Calculated properties

DFT (r2SCAN) predicts that the (112) face of Sr2Cu3O4Cl2 in I4/mmm (top layer Cu2O2, then Sr, from the bulk band edges) has a surface electron affinity of 4.25 eV.
r²SCAN+rVV10 predicts that ordered K0.5Li0.5AlI4 in P-3 has an electrons per atom (filled shells, K 3p) of 6.0, a band centre from the valence band top (filled shells, K 3p) of -13.28 eV, an electrons per atom (filled shells, Al 3p) of 1.8, an electrons per atom (filled shells, I 5p) of 5.3 and a band centre from the valence band top (filled shells, I 5p) of -1.33 eV.
MACE-MPA-0 (machine-learned potential) gives Sc4PS4 in I4/m a formation energy of -1.79 eV per atom.
DFT (r2SCAN) gives BaAuIn2Al in I4mm a mean Bader charge (Ba) of 1.26 e, a mean Bader charge (Au) of -1.49 e, a mean Bader charge (In) of -0.16 e and a mean Bader charge (Al) of 0.54 e.
DFT-LDA gives caesium orthovanadate in Imm2 a calculated smallest direct gap of 3.843 eV.
DFT (r2SCAN) predicts that Cs4Au2O in C2/m has an electrons per atom (filled shells, Cs 5p) of 5.9, a band centre from the valence band top (filled shells, Cs 5p) of -8.89 eV, an electrons per atom (filled shells, Au 5d) of 10, a band centre from the valence band top (filled shells, Au 5d) of -2.76 eV, an electrons per atom (filled shells, O 2p) of 5.4 and a band centre from the valence band top (filled shells, O 2p) of -0.25 eV.
r²SCAN + spin-orbit coupling gives hole carriers in ordered AgGa0.5Al0.5O2 in P-3m1 a highest power factor over relaxation time (300 K) of 48 ×10¹⁰ W/(m K² s), a highest power factor over relaxation time (600 K) of 80 ×10¹⁰ W/(m K² s) and a highest power factor over relaxation time (900 K) of 100 ×10¹⁰ W/(m K² s).
r²SCAN+rVV10 gives HfVFe in Imma (remark: the magnetic order is undecided) a largest atomic moment of 1.99 μB, a magnetisation of 0.13 T and a size of the spin polarisation at Fermi level of 16 %.
DFT (r2SCAN) gives VRh2Al3 in P4/mmm a permittivity at 633 nm (ε1) of 4.2 and a permittivity at 633 nm (ε2) of 21.
r²SCAN+U+rVV10 predicts that CrPaCl6 in C2/m has a field gradient Vzz (Cr) of -6.87 ×10²¹ V/m², a field gradient's asymmetry (Cr) of 0.03, a quadrupole coupling size (Cr) of 24.9 MHz and a highest NQR line (Cr) of 12.5 MHz.
r²SCAN+rVV10 predicts that Mg2Al2S5 in P-3m1 has a density of 2.45 g/cm³, an energy above competing phases of 29 meV/atom and a cohesive energy of 4.39 eV/atom.
r²SCAN+rVV10 gives Tl3SmBi2S6 in C2/m (remark: 4f levels left out) an energy above hull of 0.0 meV/atom, a density of 7.09 g/cm³ and a formation energy with spin-orbit coupling of -0.826 eV/atom.